Calculated properties

compound & symmetry & case & method & remark & result \\
\hline
Au$_{2}$Ga$_{2}$Sn(10$\bar{1}$1) & P6$_{3}$/mmc, No. 194 & Ga-terminated, with GaSn beneath & r²SCAN & - & tensile surface stress averaged over directions 0.3 N/m \\
rutile O$_{2}$Ti & P4$_{2}$/mnm, No. 136 & gallium dopant on a titanium site complexed with a gallium dopant on a titanium site & HSE06 & sensitive to the host's soft mode; Ga_Ti–Ga_Ti can rearrange into a lower defect & transition level above valence band (0/-2) 0.37 eV; transition level below conduction band (0/-2) 3.01 eV \\
C$_{12}$H$_{13}$NO & P2$_{1}$, No. 4 & - & r²SCAN+rVV10 & - & elastic constant (C46) 0.2 GPa \\
AlCaCdGaZn & C2, No. 5 & - & r²SCAN & - & volume 21 Å³/atom \\
La$_{2}$Mg & Cmcm, No. 63 & biaxially strained by +0.5% in the (001) plane & MS1 & - & density of states within about 0.2 eV of the Fermi level 1.115 states/eV per atom \\
La5YS6 & C2/m & - & r²SCAN & - & elastic constant (C11) 140 GPa; elastic constant (C12) 48.2 GPa; elastic constant (C13) 70.1 GPa; elastic constant (C22) 141 GPa; elastic constant (C23) 70.1 GPa; elastic constant (C33) 118 GPa \\
C-type O$_{9}$P$_{3}$V & Cc, No. 9 & - & r²SCAN+U & - & electron density of states mass 7.6 m_e; effective density of conduction states at 300 K 5.2e+20 per cm³; distance to the next conduction band of its spin 0.00 eV; distance to the conduction bottom of the other spin 1.24 eV; hole mass 12 m_e; hole density of states mass 5.2 m_e \\
Ga$_{2}$O$_{3}$ (0001) [R$\bar{3}$c]/Ag (111) [Fm$\bar{3}$m] junction & - & - & r²SCAN+rVV10 & this method missed its lab check & static permittivity of the film's bulk crystal along the normal 17.9; electronic permittivity of the film's bulk crystal along the normal 3.95 \\
Ag$_{4}$Ga$_{3}$GeSr$_{2}$ & P$\bar{4}$m2, No. 115 & - & r²SCAN & - & electrons per atom (filled shells, Ag 4d) 9.7; band centre from the Fermi level (filled shells, Ag 4d) -5.28 eV; electrons per atom (filled shells, Ga 4s) 1.5; band centre from the Fermi level (filled shells, Ga 4s) -6.20 eV; electrons per atom (filled shells, Ga 4p) 2.6; band centre from the Fermi level (filled shells, Ga 4p) -2.34 eV \\
Y6Ru4ZnCd & P4/mmm & - & r²SCAN & - & density of states within about 0.4 eV of the Fermi level 0.601 states/eV per atom \\
BaS$_{4}$Y$_{2}$ & Pnma, No. 62 & 2p3/2 core orbital of sulfur & HSE06 & - & binding energy from the valence band top 159.52 eV \\
Au$_{2}$O$_{3}$ & Fdd2, No. 43 & - & r²SCAN & - & bulk modulus 104 GPa \\
a-Al$_{2}$O$_{3}$-HfO$_{2}$-Y$_{2}$O$_{3}$-ZrO$_{2}$ (molar ratio 19.5:37.6:14.8:28.2) & - & - & r²SCAN+rVV10 & a learned potential made the glass; this method failed its lab check; its conductivities tend to be low & Allen-Feldman thermal conductivity at 300 K 0.907 W/(m K); thermal diffusivity at 300 K 0.362 mm²/s \\
C9H9Br2CuN2 & C2/m & electrons & r²SCAN+SOC & The undoped crystal's own electrons and holes change the coefficient by 10 μV/K or more up to 10¹⁹ per cm³ at 300 K, up to 10²⁰ at 600 K and up to 10²¹ at 900 K, and the second set's often at heavier doping and lower temperature too. Those values hang on the gap, and on giving electrons and holes the same relaxation time. r2SCAN usually makes a gap too narrow. HSE06 gives these bands a gap of 1.19 eV & Seebeck coefficient at 300 K (doping 1e+18 per cm³) -396 μV/K; Seebeck coefficient at 300 K (doping 1e+19 per cm³) -471 μV/K; Seebeck coefficient at 300 K (doping 1e+20 per cm³) -291 μV/K; Seebeck coefficient at 300 K (doping 1e+21 per cm³) -97 μV/K \\
CuNa$_{2}$S$_{3}$Sb & P2$_{1}$/c, No. 14 & - & r²SCAN & - & volume 22 Å³/atom \\
CeMnInCl6 & P-31c & - & r²SCAN+U+rVV10 & - & energy above hull 77 meV/atom; density 3.19 g/cm³ \\